## hexagonal molybdenum trioxide in P6/mmm
MACE-MPA-0 (machine-learned potential) results
unit cell volume: 186.8 Å³
number of atoms in the cell: 12

## Li2Ge2S3 in C2/m
HSE06 results
unit cell volume: 288.4 Å³
number of formula units Z: 2

## tetragonal CaCu₂VF₈ in I4̄
PBE+U results
unit cell volume (Z = 2): 295.2 Å³

## CaAuZn2Sn in Fmm2
rev-vdW-DF2 results
unit cell volume: 440.3 Å³
number of atoms in the cell: 20
volume per atom: 22.02 Å³